formula	symmetry	system	functional	longest Se–X distance (X = first-shell neighbor) [Å]	εzz (z normal to the (001) plane) [%]
ordered MgS0.25Se0.75	Amm2	+1.2% isotropic strain within the (001) plane	HSE06	2.587	-1.688